First-principles data

When monoclinic Mg8InGa2 (C2/m) is calculated with r2SCAN, the interband part of Im ε(ω) at a photon energy of 0.5 eV is 58, the interband part of Im ε(ω) at a photon energy of 0.75 eV is 36, the interband part of Im ε(ω) at a photon energy of 1 eV is 51, the interband part of Im ε(ω) at a photon energy of 1.25 eV is 60, the interband part of Im ε(ω) at a photon energy of 1.5 eV is 55 and the interband part of Im ε(ω) at a photon energy of 2 eV is 34.
We ran rev-vdW-DF2 on SeO2Cl2 (Fdd2) (at 2 GPa) (remark: doubtful) and found that its hole conductivity effective mass (directional harmonic mean) is 2.762 m0.
When tetragonal Ta4WMn (P4/mmm) is calculated with r2SCAN (remark: metallic, and in good metals electrons carry most of the heat), the bulk/shear modulus ratio is 2.72, the longitudinal elastic wave velocity (v_l) is 4.62 km s⁻¹, the transverse sound velocity is 2.30 km s⁻¹, the v_m is 2.58 km s⁻¹, the θ_D is 302 K and the minimum lattice thermal conductivity κ_min is 0.80 W/m-K.
When cubic BaCaRuBO6 (F-43m) is calculated with r²SCAN+SOC (remark: not the ground state), the largest local magnetic moment (spin contribution) is 1.811 μ_B and the maximum magnitude of the site-projected orbital moment is 0.028 μ_B.
We ran r2SCAN on Sr4BiO7 (P21) and found that its crystal density is 5.75 g/cm³, its energy above the lowest-energy combination of other phases is 52 meV per atom and its cohesive energy (E_coh) is 4.78 eV per atom.
We ran r2SCAN on V6SnP (Pm-3) and found that its Bader volume averaged over V sites is 11.7 Å³, its Bader volume averaged over Sn sites is 20.8 Å³ and its Bader volume averaged over P sites is 18.2 Å³.
We ran r2SCAN on trigonal BaHfV2O8 (P-3m1) and found that its calculated E_g^dir is 3.482 eV.
When Rb2Zn2Si8O19 (C2) is calculated with r2SCAN, the V_zz at the Rb nucleus is 2.40 ×10²¹ V/m², the Rb quadrupolar asymmetry parameter η_Q is 0.83, the Rb quadrupolar coupling constant C_Q (absolute value) is 7.74 MHz, the highest nuclear quadrupole resonance frequency of rubidium is 4.29 MHz, the V_zz at the Zn nucleus is -5.40 ×10²¹ V/m² and the Zn quadrupolar asymmetry parameter η_Q is 0.56.
We ran r2SCAN on orthorhombic TiMoSi (Pnma) and found that its cell length a is 6.729 Å, its lattice parameter b is 3.349 Å and its c-axis length is 8.055 Å.
We ran PBEsol on Al3P2As (I-4m2) (+0.5% biaxial strain in the (001) plane) and found that its average volume per atom is 21.4 Å3/atom.
We ran r²SCAN+rVV10 on tetragonal CsTl(SH)2 (I4/m) and found that its energy separation between the two highest valence bands is 0.04 eV.
We ran r2SCAN on ThCr2Si2-type YIr2Si2 and found that its interband part of Im ε(ω) at a photon energy of 0.5 eV is 20, its interband part of Im ε(ω) at a photon energy of 0.75 eV is 23, its interband part of Im ε(ω) at a photon energy of 1 eV is 24, its interband part of Im ε(ω) at a photon energy of 1.25 eV is 26, its interband part of Im ε(ω) at a photon energy of 1.5 eV is 17 and its interband part of Im ε(ω) at a photon energy of 2 eV is 15.
When orthorhombic Sc3NiB7 (Cmcm) is calculated with r2SCAN, the product of resistivity and electron mean free path along the least favourable axis is 40.3 ×10⁻¹⁶ Ω m².
We ran r2SCAN on Sr2In3 (Fdd2) and found that its ΔH_f is -0.55 eV per atom.
We ran HSE06 + SOC on orthorhombic Pd2As (Cmc21) and found that its thermopower of the undoped material at 300 K assuming DOS-proportional scattering is 4 uV/K, its thermopower of the undoped material at 600 K assuming DOS-proportional scattering is 1 uV/K and its thermopower of the undoped material at 900 K assuming DOS-proportional scattering is -4 uV/K.
When monoclinic CaLaCrSnO6 (Pc) is calculated with r²SCAN+U and HSE06 (remark: signs depend on the cell's orientation), the piezoelectric modulus d11 is 1.0 pC/N, the piezoelectric modulus d12 is -0.7 pC/N, the piezoelectric modulus d13 is -0.6 pC/N, the piezoelectric modulus d15 is 0.0 pC/N, the piezoelectric modulus d24 is 0.2 pC/N and the piezoelectric modulus d26 is -0.6 pC/N.